Calculated properties

[HSE06+D3(BJ)] SO2Cl2 (Fdd2): cell volume V = 839.6 Å³, number of formula units Z = 8, volume per atom = 20.99 Å³
[r2SCAN+U+rVV10] Sr2CuF6 (Cmce): unit cell volume = 528.1 Å³, number of atoms in the cell = 36, volume per atom = 14.67 Å³
[HSE06] BiAsO4 (P21/m): volume of the conventional unit cell (12 atoms) = 184.1 Å³
[PBE] Gd2EuO4Br (P4/mmm): cell volume = 146.7 Å³, number of formula units Z = 1, volume per atom = 18.34 Å³
[r2SCAN] ZnCu2SiTe4 (I-4): conventional cell volume (16 atoms) = 425.3 Å³, volume per atom = 26.58 Å³
[PBE] SnNbTi2Sr4O12 (I4/mmm): cell volume V (40 atoms) = 519.8 Å³, volume per atom = 12.99 Å³
[r2SCAN] InAu2Hf2 (P42/mnm): cell volume V (Z = 4) = 397.6 Å³, volume per atom = 19.88 Å³
[SevenNet-0 (machine-learned potential)] Ga6P5As (P3m1): cell volume V = 255.6 Å³, number of formula units Z = 1
[LDA] half-Heusler SnPdTi: unit cell volume = 224.2 Å³, number of formula units Z = 4
[r2SCAN] Tl2PbSb (P4/nmm): volume of the conventional unit cell = 248.3 Å³, number of formula units Z = 2
[PBE] MoHfCN (P3m1): volume of the unit cell (4 atoms) = 45.04 Å³, volume per atom = 11.26 Å³
[rSCAN] Ag3BiSe4 (P-43m): cell volume = 225.8 Å³, number of formula units Z = 1
[vdW-DF2] MgSr3O (Pm-3m): cell volume V (5 atoms) = 154.1 Å³, volume per atom = 30.82 Å³
[r2SCAN+rVV10] PtRb2C2 (P-3m1): unit cell volume (Z = 1) = 128.2 Å³, volume per atom = 25.63 Å³
[r2SCAN+rVV10] PdNiCo4Sc6 (I4/mmm): volume of the unit cell = 379.1 Å³, number of formula units Z = 2
[HSE06] GaAl5Ag9 (R3): conventional cell volume (hexagonal axes) = 824.9 Å³, number of formula units Z = 3
[LDA] Nb5ZrC6 (C2/m): unit cell volume (Z = 2) = 265.9 Å³
[LDA] Ti6In2O (P4/mmm): unit cell volume = 136.5 Å³, number of formula units Z = 1
[PET-OMat-S (machine-learned potential)] NiPt2Fe3 (P4/mmm): unit cell volume = 78.68 Å³, number of formula units Z = 1, volume per atom = 13.11 Å³
[PET-OMat-S (machine-learned potential)] Hg6S2SeTe3 (P3m1): unit-cell volume = 390.4 Å³, number of formula units Z = 1
[r2SCAN] BeCd2O3 (C2/c): volume of the conventional unit cell (Z = 4) = 303.4 Å³
[PET-OMat-S+D3(BJ) (machine-learned potential)] Zn2TiSnO6 (R3): conventional cell volume (hexagonal axes) = 328.7 Å³, number of atoms in the cell = 30
[r2SCAN] Mg3Cd3Zn2O8 (Pmm2): unit cell volume = 174.9 Å³, number of formula units Z = 1
[GFN1-xTB (tight binding)] ordered AlP0.5As0.5 (P3m1): unit cell volume = 257.9 Å³, number of atoms in the cell = 12
[r2SCAN+rVV10] Si2S5 (P2/c): volume of the unit cell = 343.4 Å³, number of formula units Z = 2
[PBEsol] Ge2TiSiO8 (Pmmm): volume of the unit cell (12 atoms) = 112.3 Å³, volume per atom = 9.359 Å³
[r2SCAN+rVV10] Y4MgP4O (P-43m): unit cell volume = 214.1 Å³, number of atoms in the cell = 10
[r2SCAN] Zn3AuZr2 (Fmmm): unit cell volume (Z = 8) = 836.2 Å³
[r2SCAN] Al5N3As2 (C2): unit cell volume = 285.8 Å³, number of formula units Z = 2
[BEEF-vdW] SnPb5S6 (P2/m): unit cell volume (Z = 1) = 329.2 Å³
[MACE-MPA-0 (machine-learned potential)] Fe2AsPTe2 (P-1): volume of the conventional unit cell (12 atoms) = 205.6 Å³, volume per atom = 17.13 Å³
[r2SCAN] Ga6Sb4AsP (Cm): unit cell volume = 628.2 Å³, number of formula units Z = 2